crystal & space group & method & result \\
\hline
tetragonal Pd$_3$In$_2$ & I4/mmm & HSE & unit-cell volume (10 atoms) 169.6 Å³ \\
orthorhombic HfTcBeB & Amm2 & r²SCAN & unit-cell volume 93.68 Å³; number of atoms in the cell 8 \\
trigonal BaCoTeO$_6$ & P312 & r²SCAN & unit-cell volume (9 atoms) 129.3 Å³ \\
hexagonal Au$_3$Ag$_2$In & P$\bar{6}$m2 & rev-vdW-DF2 & unit-cell volume (6 atoms) 109.9 Å³; volume per atom 18.32 Å³ \\
monoclinic Ga$_3$Te$_2$Se & Cm & PET-OMat-S+D3(BJ) (machine-learned potential) & unit-cell volume (24 atoms) 677.7 Å³ \\
hexagonal Mg$_3$La & P6$_3$/mmc & GGA-PBEsol & unit-cell volume (Z = 2) 212.9 Å³ \\
tetragonal WSi & P4/nmm & rVV10 & unit-cell volume 58.03 Å³; number of formula units Z 2; volume per atom 14.51 Å³ \\
monoclinic Ti$_2$Zr$_2$Se$_7$Te & Pm & r2SCAN+rVV10 & unit-cell volume (12 atoms) 296.3 Å³; volume per atom 24.69 Å³ \\
orthorhombic FePt$_5$Ni$_6$ & Immm & EAM (force field) & unit-cell volume 293.2 Å³; number of atoms in the cell 24 \\
CoPd2Te2 & C2 & GGA-PBEsol & unit-cell volume 192.8 Å³; number of formula units Z 2; volume per atom 19.28 Å³ \\
tetragonal K$_2$UO$_4$ & I4/mmm & GGA-PBEsol & unit-cell volume 245.6 Å³; number of atoms in the cell 14; volume per atom 17.54 Å³ \\
GeBiSbTe4 & R3m & rVV10 & unit-cell volume (hexagonal axes, Z = 3) 685.7 Å³ \\
rhombohedral LaMgCu$_2$ & R$\bar{3}$m & r²SCAN & unit-cell volume (hexagonal axes, 12 atoms) 251.0 Å³; volume per atom 20.92 Å³ \\
tetragonal LaBi$_2$O$_4$Br & P4/mmm & GGA-PBEsol & unit-cell volume 144.4 Å³; number of formula units Z 1 \\
monoclinic Ca$_2$Pd$_2$Zn & C2/m & HSE & unit-cell volume 217.8 Å³; number of atoms in the cell 10 \\
Rb2KPdF6 & I4/m & GGA-PBEsol & unit-cell volume (20 atoms) 355.8 Å³ \\